Computed values

| crystal | symmetry | case | method | remark | result | measured |
|---|---|---|---|---|---|---|
| amorphous Ge37Si24S39 | - | - | r2SCAN+rVV10 | a learned potential made the glass | density 3.215 g/cm³; Young's modulus 43.231 GPa; mean coordination 3.167; mean bond length 2.322 Å; formation energy -0.197 eV/atom | - |
| nickel tungsten oxide NiW2O6 | P42/mnm, tetragonal | - | r2SCAN+U | - | density 8.72 g/cm³; energy above competing phases 8 meV/atom | - |
| NbN | P-62m | - | r2SCAN | - | density 7.74 g/cm³; energy above competing phases -101 meV/atom; cohesive energy 6.93 eV/atom; states at Fermi level 0.12 per eV per atom | NbN (NaCl type, Fm-3m): cohesive energy 7.405 eV per atom; NbN (δ, cubic, Fm-3m): density 8.3 g/cm³ |
| Sr4Ce4O11(O2) | Pm, monoclinic | - | r2SCAN | - | density 5.70 g/cm³; cohesive energy 6.11 eV/atom | - |
| Ru2O2F5 | P-1, triclinic | - | r2SCAN | - | density 4.40 g/cm³; energy above competing phases 52 meV/atom; cohesive energy 4.15 eV/atom | - |
| Sn3TeS6 | C2, monoclinic | - | vdW-DF3-opt2 | - | density 4.38 g/cm³; energy above competing phases 36 meV/atom | - |
| Ga15.8Sn9.6In9.2W2.2O63.2 glass | - | - | r2SCAN+rVV10 | a learned potential made the glass | density 6.17 g/cm³ | - |
| VMoF6 | P4/mmm | - | r2SCAN | - | density 3.423 g/cm³ | - |
| RhSbAs | P21/c, monoclinic | - | r2SCAN+rVV10 | - | density 8.50 g/cm³; energy above competing phases -25 meV/atom; cohesive energy 4.46 eV/atom | density 8.55 g/cm³ (arsenopyrite, 298 K) |
| Li16Hf8WMo7O48 | P1, triclinic | - | r2SCAN+U | - | density 6.17 g/cm³; energy above competing phases 88 meV/atom | - |
| Sn3SeS2 | Pnma, orthorhombic | - | r2SCAN+rVV10 | - | density 5.42 g/cm³; energy above competing phases 3 meV/atom; cohesive energy 3.71 eV/atom | - |
| Fr3SbTe3 | P213, cubic | - | r2SCAN+D4 | - | density 5.24 g/cm³; energy above competing phases -52 meV/atom | - |
| BiS2 | C2/m | - | optB86b-vdW | - | density 6.34 g/cm³; energy above competing phases 5 meV/atom | - |
| SbSe glass (atomic ratio Sb:Se = 18:82) | - | - | r2SCAN+rVV10 | a learned potential made the glass | density 4.66 g/cm³ | - |
| niobium palladium selenide Nb2PdSe6 | Cc, monoclinic | - | r2SCAN+rVV10 | - | density 6.17 g/cm³; energy above competing phases 16 meV/atom; cohesive energy 4.60 eV/atom; states at Fermi level 0.17 per eV per atom | - |
| cobalt palladium copper germanide CoPd2CuGe2 | Pmn21, orthorhombic | - | r2SCAN | - | density 9.74 g/cm³; energy above competing phases 82 meV/atom; cohesive energy 4.31 eV/atom; states at Fermi level 0.24 per eV per atom | - |
| Ge22.7Ti7.3Si3.3O66.7 glass | - | - | r2SCAN+rVV10 | a learned potential made the glass | density 3.443 g/cm³; Young's modulus 51.927 GPa; mean coordination of the cations 4.205; mean bond length 1.759 Å; formation energy -2.169 eV/atom | - |
| intermetallic BaPdSn | Pnma, orthorhombic | - | r2SCAN | - | density 7.47 g/cm³; energy above competing phases 88 meV/atom; cohesive energy 3.86 eV/atom; states at Fermi level 0.26 per eV per atom | - |
| sodium lithium mercury fluoride NaLiHgF6 | P312, trigonal | - | r2SCAN | - | density 4.829 g/cm³; mean distance to the nearest neighbour 2.052 Å; lattice constant a 5.329 Å; mean distance from the Na site to its 6 nearest neighbours 2.297 Å | - |
| barium nickel arsenide Ba3Ni3As4 | Fmmm, orthorhombic | - | r2SCAN | - | density 5.99 g/cm³; energy above competing phases 26 meV/atom; cohesive energy 4.04 eV/atom; states at Fermi level 0.47 per eV per atom | - |
| hafnium nickel silicide HfNi4Si2 | P42/mnm, tetragonal | - | r2SCAN | - | density 9.03 g/cm³; energy above competing phases 73 meV/atom; cohesive energy 5.54 eV/atom; states at Fermi level 0.63 per eV per atom | - |
| ScIn3O3 | P4/mmm | - | r2SCAN | - | density 6.55 g/cm³; energy above competing phases 270 meV/atom; cohesive energy 4.59 eV/atom; states at Fermi level 0.13 per eV per atom | - |
| tin selenide Sn5Se4 | P21/c, monoclinic | - | r2SCAN+rVV10 | - | density 5.82 g/cm³; energy above competing phases 97 meV/atom; cohesive energy 3.45 eV/atom | - |
| nickel chromium zirconium oxide NiCr2ZrO6 | Pc, monoclinic | - | r2SCAN+U | - | density 5.75 g/cm³; energy above competing phases 95 meV/atom | - |
| titanium tantalum oxide TiTa2O7 | Pnna, orthorhombic | treated as non-magnetic | r2SCAN+rVV10 | - | density 7.62 g/cm³; cohesive energy 7.33 eV/atom | - |
| NaKSeS | P3m1, trigonal | - | r2SCAN | - | density 2.482 g/cm³; mean distance to the nearest neighbour 2.722 Å; lattice constant a 4.950 Å; lattice constant c 5.459 Å; mean distance from the Na site to its 6 nearest neighbours 3.263 Å | - |
| zinc gold fluoride ZnAuF5 | P-1, triclinic | - | r2SCAN | - | density 6.09 g/cm³; energy above competing phases 11 meV/atom; cohesive energy 3.11 eV/atom | - |
| copper manganese titanium sulfide Cu2Mn3TiS8 | R-3m, rhombohedral | - | r2SCAN | - | density 4.03 g/cm³; energy above competing phases 5 meV/atom; cohesive energy 4.20 eV/atom; states at Fermi level 0.39 per eV per atom | - |
| amorphous Sb54Ge15Se31 | - | - | r2SCAN+rVV10 | a learned potential made the glass | density 5.59 g/cm³ | - |
| Tc4CN | P-6m2, hexagonal | - | r2SCAN | - | density 10.32 g/cm³; energy above competing phases -4 meV/atom; cohesive energy 6.40 eV/atom; states at Fermi level 0.31 per eV per atom | - |
| Pt4CuAl | P21/m | - | r2SCAN | - | density 16.82 g/cm³; energy above competing phases 35 meV/atom; cohesive energy 5.55 eV/atom; states at Fermi level 0.45 per eV per atom | - |
| Tl4In2Cr3HfTi2Se16 | C2 | - | r2SCAN | - | density 6.01 g/cm³; energy above competing phases 39 meV/atom; cohesive energy 3.74 eV/atom; states at Fermi level 0.27 per eV per atom | - |